Calculated properties

crystal & symmetry & case & functional & remark & surface formation energy [J m-2] \\
\hline
YAgS$_{2}$(001) surface & P$\bar{4}$2$_{1}$m & 12.2 Å film & HISS & doubtful: it includes the strain energy of another functional's geometry & 0.6 \\
Cu$_{2}$HgSiSe$_{3}$S(001) surface & Cm & - & r2SCAN & may be polar & 0.8 \\
CsSbS2 & P21/c & (110) surface, ending in Cs over S & r2SCAN+rVV10 & - & 0.2 \\
Fe$_{2}$ScF$_{9}$(01$\bar{1}$1) surface & P$\bar{3}$m1 & terminated by a half layer of F over Fe$_{2}$ScF$_{6}$ & r2SCAN+U & - & 0.7 \\
α-cristobalite BeF$_{2}$(001) surface & P4$_{1}$2$_{1}$2 & 8.3 Å film & SevenNet-l3i5+D3(BJ) (machine-learned potential) & - & 0.8 \\
rock-salt InTe(100) surface & - & terminated by InTe over InTe & r2SCAN+rVV10 & - & 0.4 \\
CsV(SO$_{4}$)$_{2}$(0001) surface & P$\bar{3}$ & terminated by a half layer of Cs over O & r2SCAN+U & - & 0.3 \\
Ca$_{2}$P$_{2}$Se$_{6}$(010) surface & P2$_{1}$/c & terminated by Se over Se and CaP & r2SCAN & - & 0.3 \\
Bi$_{6}$VO$_{12}$(10$\bar{1}$1) surface & R$\bar{3}$ & - & r2SCAN & - & 0.1 \\
Nb$_{6}$IrSi(010) surface & Pmna & - & r2SCAN & - & 2.5 \\
Sc$_{2}$GeO$_{5}$(110) surface & C2/c & - & r2SCAN+rVV10 & - & 1.2 \\
TiTa$_{2}$Mo$_{6}$(10$\bar{1}$0) surface & P$\bar{3}$1m & 13.3 Å film & HSE06 & doubtful: it includes the strain energy of another functional's geometry & 3.0 \\
Mg$_{13}$Cu$_{15}$Be$_{5}$(001) surface & Cm & - & r2SCAN & - & 0.8 \\
BiIn$_{24}$Al$_{7}$N$_{32}$(1$\bar{1}$0) surface & P1 & - & r2SCAN & - & 1.4 \\
Sr$_{2}$Ir$_{3}$O$_{8}$(31$\bar{1}$) surface & C2/m & - & r2SCAN & - & 1.1 \\
PtBi$_{2}$(100) surface & I4/mmm & - & r2SCAN+rVV10 & - & 0.4 \\
TaW$_{5}$Mo$_{4}$(110) surface & P4/mmm & 8.9 Å film & HSE06 & doubtful: it includes the strain energy of another functional's geometry & 3.5 \\
MgTe$_{2}$O$_{5}$(110) surface & Pbcn & terminated by O over Mg & r2SCAN & - & 0.6 \\
BaGaBi2 & I4/mmm & (101) surface & r2SCAN+rVV10 & - & 0.5 \\
ScGeTe4 & C2/m & (001) surface & r2SCAN & - & 0.1 \\
Ti$_{4}$CN(11$\bar{1}$) surface & P2$_{1}$/c & - & r2SCAN & - & 2.6 \\
pyrochlore Hg$_{2}$Ru$_{2}$O$_{7}$(110) surface & - & - & r2SCAN+rVV10 & - & 1.3 \\
InGa3As4 & I-42m & (102) surface & r2SCAN & - & 0.7 \\
BaYMn$_{2}$O$_{5}$(101) surface & P4/mmm & terminated by a half layer of Ba over O & r2SCAN & - & 1.0 \\